CdMnTe2 [Pmmm] was studied in PW91, where its unit cell volume (4 atoms) equals 107.8 Å³ and its volume per atom equals 26.95 Å³.
ZnMoB<sub>4</sub> [Immm, #71] was studied in PET-OMat-S (machine-learned potential), where its unit cell volume equals 106.8 Å³ and its number of atoms in the cell equals 12.
Within RPBE, B2 AlCo is found to have a unit cell volume (2 atoms) of 23.70 Å³.
Zn<sub>2</sub>HgSSe<sub>2</sub> [P1, #1] was studied in PET-OMat-S+D3(BJ) (machine-learned potential), where its unit cell volume equals 141.1 Å³ and its number of atoms in the cell equals 6.